DFT results

* amorphous Si74Y18Al8 oxynitride with 8% N: r²SCAN (remark: a learned potential made the glass) per-atom formation energy -2.894 eV atom⁻¹